* Ge1 Rh1 Ta1 in #187: r2SCAN partial DOS of Ta 5d states at EF per eV and Ta atom 0.34, partial DOS of Rh 4d states at EF per eV and Rh atom 0.17, partial DOS of Ge 4s states at EF per eV and Ge atom 0.010, partial DOS of Ge 4p states at EF per eV and Ge atom 0.067
* Ba1 N2 O2 Si2(110) in #60, terminated by SiN over O, from the bulk band edges: r2SCAN conduction band minimum below the vacuum level 1.71 eV